First-principles data

PBE with spin-orbit coupling in second variation predicts that hexagonal chromium(III) chloride (P63/mcm) has an orbital part of the moment on the most strongly magnetic atom with the Perdew-Burke-Ernzerhof functional of -0.021 Bohr magnetons.